Calculated properties

Compound, Symmetry, Functional, Result
AlLa2Y, I-4m2, mBEEF, unit cell volume 234.4 Å³; number of atoms in the cell 8
Tl2CaSe2, R-3m, r2SCAN+rVV10, unit cell volume (hexagonal axes) 444.8 Å³; number of formula units Z 3; volume per atom 29.65 Å³
Pr2CuFeO6, P2_1/c, r2SCAN+U, unit cell volume 234.6 Å³; number of formula units Z 2
Ca3SnO, P4/mmm, r2SCAN meta-GGA, unit cell volume 112.5 Å³; number of formula units Z 1
La2WO6, Ccce, DFT (PBEsol), unit cell volume (Z = 4) 526.7 Å³
LiCu2, P-62m, r2SCAN meta-GGA, unit cell volume (Z = 2) 71.04 Å³; volume per atom 11.84 Å³
Ti5Te, Cmmm, HSE06 hybrid DFT, unit cell volume 210.4 Å³; number of atoms in the cell 12; volume per atom 17.54 Å³
IrCu, P-6m2, DFT (PBEsol), unit cell volume 26.02 Å³; number of formula units Z 1
SrCaAu2Sn2, P-3m1, r2SCAN+D3(BJ)-ATM+SOC, unit cell volume 149.7 Å³; number of atoms in the cell 6; volume per atom 24.95 Å³
BaO, P6_3mc, PBEsol+D3(BJ), unit cell volume (8 atoms) 186.7 Å³
Mn3Fe3Sn2, P4mm, DFT (PBEsol), unit cell volume 106.5 Å³; number of formula units Z 1
B3 BeS, -, DFT (PBEsol), unit cell volume (Z = 4) 113.2 Å³; volume per atom 14.15 Å³
AuSbSe, Cm, r2SCAN+rVV10, unit cell volume (Z = 2) 146.2 Å³
TiAu2, I4/mmm, r2SCAN meta-GGA, unit cell volume 102.2 Å³; number of formula units Z 2; volume per atom 17.03 Å³
chalcopyrite AgAlSe2, I-42d, r2SCAN+D3, unit cell volume (Z = 4) 387.2 Å³; volume per atom 24.20 Å³
CuAlO2, R3m, DFT (PBE), unit cell volume (hexagonal axes) 137.9 Å³; number of formula units Z 3
Cd4ZnSe2Te3, Imm2, DFT (PBEsol), unit cell volume 607.9 Å³; number of formula units Z 2
Sr3NbSn2O9, P-3m1, AM05, unit cell volume (15 atoms) 210.9 Å³
LiYMgWO6, P2_1, PBE0, unit cell volume 222.4 Å³; number of formula units Z 2
IrRh, P-6m2, optB88-vdW, unit cell volume (2 atoms) 28.84 Å³
Bi2I4O13, P212121, PBE+D3, unit cell volume 1206 Å³; number of atoms in the cell 76; volume per atom 15.87 Å³
β-PtI2, P21/c, r2SCAN meta-GGA, unit cell volume (Z = 4) 418.9 Å³
zinc-blende BP, F-43m, DFT (PBEsol), unit cell volume (Z = 4) 92.50 Å³; volume per atom 11.56 Å³
NaInSe2, R-3m, r2SCAN meta-GGA, "unit cell volume (hexagonal axes, 12 atoms) 289.0 Å³"